Calculated properties

When half-Heusler TiCoSb is calculated with HSE06, corrected for spin-orbit coupling, the calculated minimum direct energy gap is 2.42 eV.